With r2SCAN+rVV10, we obtain for caesium sulphide (P63/mmc, No. 194) an energy above the convex hull of 34 meV/atom, an E_coh per atom of 2.79 eV/atom and a density of 4.47 g/cm³. In the lab, Cs2S (Pnma) shows a cohesive energy of 2.74 eV per atom (heats of formation) and a density of 4.19 g/cm³ (direct density measurement).
Calculations on Sc2GeN (P63/mmc, No. 194) with SCAN yield an electronic density of states near the Fermi level (within about 0.2 eV) of 0.276 states/eV per atom.
Calculations on MoTiC2 (P63/mmc, No. 194) with r2SCAN meta-GGA yield a density of 6.91 g/cm³, an energy relative to competing phases of -5 meV/atom, an E_coh per atom of 7.01 eV/atom and a Fermi-level density of states of 0.08 per eV per atom.
Calculations on VNi4S4 (I-42m) with r2SCAN+rVV10 yield a cell volume per atom of 14.9 A^3/atom.
Calculations on Pd5YInAsP (P4mm, No. 99) with MACE-MPA-0 (machine-learned potential) yield a formation energy per atom of -0.75 eV/atom.
Calculations on Cd4TeSe3 (P-43m) with r2SCAN and r2SCAN+rVV10 yield a highest polar longitudinal optical phonon frequency of 198 cm^-1.
Calculations on WScCa2O6 (P21/c, No. 14) with r2SCAN+U yield an energy above the convex hull of 18 meV/atom and a density of 5.56 g/cm³.
With HSE06 hybrid DFT, we obtain for Pb2CdS3 (Immm, No. 71) (-0.8% biaxial strain parallel to (001)) a theoretical minimum direct band gap of 1.771 eV.
With r2SCAN meta-GGA, we obtain for lanthanum zinc pentaborate (P21/c, No. 14) a 46 component of the elastic stiffness tensor in Voigt notation of -4.6 GPa.
Calculations on Ce (001) on a KBr (110) (rock salt type) substrate with r2SCAN+rVV10 with HSE06 band edges yield a barrier height ΦBn of 1.00 eV.
Calculations on a (110)-oriented surface of calcium pyrotantalate (C2/m, No. 12) (16.3 Å thick film) with optB86b-vdW yield a theoretical bandgap of 4.11 eV.
With r2SCAN meta-GGA, we obtain for AlLu3O6 (R-3, No. 148) a density of 8.64 g/cm³, an energy relative to competing phases of 37 meV/atom and an E_coh per atom of 7.02 eV/atom.
With r2SCAN meta-GGA, we obtain for Pb3BiNiNb3O13 (P1) a cell volume per atom of 14.3 A^3/atom.
Calculations on C10H10MnN8O6 (P-1, No. 2) with r2SCAN+rVV10 yield a density of states effective mass for electrons of 2.3 m₀, a conduction band effective density of states Nc at 300 K of 8.7e+19 cm⁻³, a gap to the next-higher conduction band in the same spin channel of 0.07 eV, an energy of the opposite-spin conduction band minimum above the CBM of 0.02 eV, a hole effective mass of 45 m₀ and a mdh* of 11 m₀.
Calculations on AlNiDy3S7 (P63, No. 173) with r2SCAN meta-GGA (remark: 4f levels left out) yield an energy above the convex hull of 1 meV/atom, a density of 5.47 g/cm³ and a non-4f contribution to the total magnetic moment of 0.00 μB per formula unit.
Calculations on AlSiC2 (P-4m2, No. 115) with r2SCAN, from the Fermi surface yield a direction-averaged plasma frequency of 4.47 eV.
Calculations on Pb2Y (Cmcm, No. 63) (under biaxial strain of +1.5% in the (100) plane, other dimensions fixed) with HSEsol+SOC yield an electronic density of states near the Fermi level (within about 0.2 eV) of 0.483 states/eV per atom, an E_strained − E_unstrained of 4.867 meV/atom and a direction-averaged in-plane stress σip (positive for tension) of 1.815 GPa.
Calculations on Al5Mo (P321, No. 150) with r2SCAN meta-GGA yield a product of resistivity and electron mean free path along the least favourable axis of 54.8 ×10⁻¹⁶ Ω m².
With HSE06 hybrid DFT, we obtain for a (10-11)-oriented surface of Ni6YGe6 (P6/mmm, No. 191) (7.7 Å thick film) a WF of 4.66 eV.
Calculations on AuRb3H4 (Pmmn, No. 59) with r2SCAN meta-GGA yield an electron mass parallel to the b-axis of 0.35 m₀, a me* along c of 0.51 m₀ and an electron effective mass along [100] of 0.62 m₀.
Calculations on Al4Ni15Sb (P4/mmm, No. 123) with r2SCAN meta-GGA yield an avg. Bader vol. (Ni) of 12.7 Å³, an avg. Bader vol. (Al) of 5.1 Å³ and an avg. Bader vol. (Sb) of 15.5 Å³.
Calculations on kaolinite Al2Si2O9H4 with HSE06 hybrid DFT yield a theoretical bandgap of 7.07 eV.
Calculations on ReSi (P213) with r2SCAN meta-GGA yield a G-modulus of 99.3 GPa, a tensile modulus of 265 GPa, a Poisson's ratio ν of 0.33, a density of 13.1 g/cm³, a bulk modulus B of 266 GPa and a universal anisotropic index of 2.0. Measurements on ReSi (P213) find a density of 13.04 g/cm³ (X-ray).
Calculations on a neutral S antisite on the Ag site in SnAg2Sc2S6 (C2/m, No. 12) (33-atom simulation cell, with respect to the elemental phases) with HSE06 hybrid DFT (remark: doubtful: it includes the strain energy of another functional's geometry) yield a formation enthalpy of 2.16 eV.
With r2SCAN meta-GGA, we obtain for CuIrMg (Imma, No. 74) a g(EF) of 0.50 per eV per atom.
Calculations on hole carriers in Ag2SrGeSe2S2 (C2, No. 5) with HSE06 with spin–orbit coupling yield a maximum S²σ/τ at 300 K of 2.9 ×10¹⁰ W/(m K² s), a maximum S²σ/τ at 600 K of 7.9 ×10¹⁰ W/(m K² s) and a maximum S²σ/τ at 900 K of 14 ×10¹⁰ W/(m K² s).
With BLYP, we obtain for Pb3MgS3Se (R3m, No. 160) (+1.5% biaxial strain parallel to (0001)) a theoretical minimum direct band gap of 0.933 eV.
Calculations on CoNi2 (Pnma) with r2SCAN meta-GGA yield a Co 3d PDOS at EF (states/eV/Co atom) of 0.72 and a Ni 3d PDOS at EF (states/eV/Ni atom) of 0.49.
With r2SCAN meta-GGA, we obtain for SnIn2Ni3 (P6/mmm, No. 191) an electron–phonon mass-enhancement parameter λ of 0.21, a partial λ of the lowest three phonon branches relative to λ_tot of 23 %, a superconducting Tc of 0.00 K, a Tc^aniso of 0.00 K, an electronic heat capacity coefficient renormalised by electron-phonon coupling of 11 mJ/(K² mol of formula units) and a N(EF) for both spins of 0.64 per eV per atom.
With r2SCAN+rVV10 with HSE06 band edges, we obtain for P4/nmm WO3(001) on Fd-3m Ca2Ta2O7(100) a barrier height for holes going from WO3 to Ca2Ta2O7 of -1.32 eV and a barrier height for electrons going from Ca2Ta2O7 to WO3 of -3.36 eV.
Calculations on V4C2GaSn (P-6m2, No. 187) with r2SCAN meta-GGA yield a cell volume per atom of 12.5 A^3/atom.
Calculations on electrons in the conduction band of trigonal potassium fluorogermanate with HSE06 with spin–orbit coupling yield a Seebeck coefficient at 300 K and a carrier concentration of 1e+18 cm⁻³ of -432 μV/K, a Seebeck coefficient at 300 K and a carrier concentration of 1e+19 cm⁻³ of -239 μV/K and a Seebeck coefficient at 300 K and a carrier concentration of 1e+20 cm⁻³ of -83 μV/K.